DFT results

BaRuSi (barium ruthenium silicide) in Cmcm by r2SCAN+rVV10 (remark: elastically unstable) → elastic constant (C44) 3.5 GPa, elastic constant (C55) 56.7 GPa, elastic constant (C66) -4.5 GPa
Pt8Ag intermetallic in I4/mmm by r2SCAN → elastic constant (C11) 355 GPa, elastic constant (C12) 180 GPa, elastic constant (C13) 216 GPa, elastic constant (C33) 318 GPa, elastic constant (C44) 86.7 GPa, elastic constant (C66) 52.1 GPa